Simulation summary

- rhombohedral Ca4Ag2Au intermetallic (R-3m, rhombohedral): r²SCAN volume of the conventional unit cell (hexagonal axes) 583.4 Å³, number of atoms in the cell 21